Compound & Symmetry & Case & Theory & Result \\
\hline
fluorite calcium fluoride & - & F self-interstitial & PBE0 & transition level ε(-/0) measured from the VBM 2.36 eV \\
Y3Pd2In3 & P-62m & - & DFT (PBEsol) & DOS near EF (about ±0.2 eV) 0.587 states/eV per atom \\
rhombohedral CaPt6Al12 & No. 166 & - & r2SCAN meta-GGA & optical dielectric constant (real part, 633 nm) 11; imaginary relative permittivity (2nk) at 633 nm 27 \\
Sr2CoIrO6 & P-1 & - & r2SCAN+U & number of electrons in occupied 3d states per Co atom 7.1; DOS-weighted average of E − E_VBM over occupied Co 3d states -3.14 eV; number of electrons in occupied 5d states per Ir atom 6.1; DOS-weighted average of E − E_VBM over occupied Ir 5d states -5.20 eV; number of electrons in occupied 2p states per O atom 5.1; DOS-weighted average of E − E_VBM over occupied O 2p states -3.08 eV \\
monoclinic C3H9N9O2 & No. 4 & - & r2SCAN+rVV10 & avg. Bader vol. (C) 6.2 Å^3; avg. Bader vol. (H) 3.6 Å^3; avg. Bader vol. (O) 15.2 Å^3; avg. Bader vol. (N) 12.9 Å^3 \\
tetragonal Cd3BeS4 & No. 121 & - & r2SCAN meta-GGA & largest linear electro-optic coefficient 2.83 pm/V; maximum electro-optic figure of merit n³r 35.9 pm/V; largest n³r divided by the dielectric constant along the field 3.96 pm/V \\
SrCaPb & Pnma & - & r2SCAN meta-GGA & formation energy relative to the convex hull 0.0 meV/atom; E_coh per atom 2.99 eV/atom; volumetric mass density 5.19 g cm⁻³; heat of formation with spin-orbit effects included -0.777 eV/atom \\
triclinic C8H20N14Ni & No. 2 & - & r2SCAN+rVV10 & number of electrons in occupied 1s states per H atom 0.6; DOS-weighted average of E − E_VBM over occupied H 1s states -6.18 eV \\
tetragonal TaTiCo2 & No. 123 & - & r2SCAN meta-GGA & DOS near EF (about ±0.2 eV) 1.312 states/eV per atom; mean Fermi speed 3.139 10⁵ m/s \\
tetragonal RuRhIn2 & No. 123 & - & r2SCAN meta-GGA & imaginary part of the interband dielectric function at 3 eV 12; imaginary part of the interband dielectric function at 5 eV 5.0 \\
GaBr & C2/m & - & HSE06 hybrid DFT & calculated smallest direct gap 1.46 eV; calculated E_gap with SO coupling 1.16 eV \\
orthorhombic Rb2MnS2 & No. 72 & - & r2SCAN+rVV10 & C11 39.9 GPa; C12 22.6 GPa; C13 18.7 GPa; C22 50.2 GPa; C23 10.3 GPa; C33 60.0 GPa \\
orthorhombic YAgAu & No. 63 & - & r2SCAN meta-GGA & mean Bader charge on yttrium atoms 1.75 e; mean Bader charge on silver atoms -0.55 e; mean Bader charge on gold atoms -1.20 e \\
Hg4Ti6Ta4O25 & P2 & (110) surface & r2SCAN+U & γ_surf 0.88 J/m² \\
RbLiOs2O8 & C2/m & - & r2SCAN meta-GGA & Vzz at the Rb nucleus -5.91 ×10²¹ V/m²; EFG asymmetry parameter η at the Rb site 0.22; Rb quadrupolar coupling constant CQ (absolute value) 19.1 MHz; highest NQR transition frequency for Rb 9.62 MHz; Vzz at the Li nucleus -0.07 ×10²¹ V/m² \\
cubic Ca12Pd6Sn & No. 204 & - & r2SCAN meta-GGA & total spin moment (SOC included) 0.90 μB per formula unit \\